Calculated properties

Formula, Space group, Functional, Bulk modulus B [GPa], measured
BaUOsO7, "Cmcm, orthorhombic", r²SCAN+rVV10, 69, -
Pb, Fm-3m, GGA-PBEsol, 48, bulk modulus 43 GPa (300 K)
BAlN2, "R3m, rhombohedral", GGA-PBEsol, 253, -
WHfSi, "I4mm, tetragonal", GGA-PBEsol, 189, -
KNaLi2O2, "P4/nmm, tetragonal", r²SCAN, 54, -
CuAu-ordered InGaP2, -, PET-OMAD-S (machine-learned potential), 71, -
pyrite FeS2, "Pa-3, cubic", GGA-PBEsol, 183, "bulk modulus 143 GPa (pyrite, from measured single-crystal elastic constants)"
half-Heusler NbCoSb, "F-43m, cubic", PET-OMAD-S (machine-learned potential), 154, -
GdRh2Al3, "P6/mmm, hexagonal", r²SCAN, 135, -
Ru4Al3Si, "Im-3m, cubic", DFT-LDA, 249, -
Al3P2N, "Imm2, orthorhombic", PET-MAD-S 1.6 (machine-learned potential), 110, -
TiAu2Al, "Fm-3m, cubic", GGA-PBEsol, 157, -
antifluorite Rb2Se, Fm-3m, GGA-PBEsol, 15, -
SrAuF, "P4/nmm, tetragonal", r²SCAN, 56, -
Al2NP, "R-3m, rhombohedral", GGA-PBEsol, 151, -
TiW3Al2C2, "P3m1, trigonal", GGA-PBEsol, 195, -